Calculated properties

| Crystal | Symmetry | Method | Remark | Magnetic moment [μB per formula unit] |
|---|---|---|---|---|
| Ho2Pd2Cd | P4/mbm | r²SCAN | 4f moments left out | 0.00 |
| PtIrO4 | Cmmm | r²SCAN | the magnetic order is undecided | 0.00 |
| Hf6Ni8Be15 | Fm-3m | r²SCAN | - | 0.00 |
| Ba2LuTcO6 | Fm-3m | r²SCAN | - | 2.0 |
| NaReF6 | Fm-3m | LDA | other calculations of this phase find no net moment | 2.0 |
| GdHg8P15 | P1 | r2SCAN+rVV10 | the magnetic order is undecided | 7.00 |
| YCu6Si2 | P4/mmm | r²SCAN | - | 0.00 |
| BaMgGe | Pnma | GGA-PBE | - | 0.00 |